Computed values

* AsCuIn2S2 (No. 119): vdW-DF2 volume of the unit cell 318.9 Å³, number of atoms in the cell 12